First-principles data

Calculations on Al7PdSr2 in P-4m2, tetragonal with DFT (r2SCAN) yield an energy above hull of 45 meV/atom, a cohesive energy of 3.66 eV/atom, a states at Fermi level of 0.35 per eV per atom, an unenhanced Sommerfeld coefficient of 8.2 mJ/(mol K²) and a density of 3.64 g/cm³.
Calculations on AuLa3Zn2 in P4/mmm, tetragonal with DFT (r2SCAN) yield an energy above hull of 14 meV/atom, a cohesive energy of 3.53 eV/atom, a states at Fermi level of 0.80 per eV per atom, an unenhanced Sommerfeld coefficient of 11.22 mJ/(mol K²), a density of 7.75 g/cm³ and a formation energy with spin-orbit coupling of -0.512 eV/atom.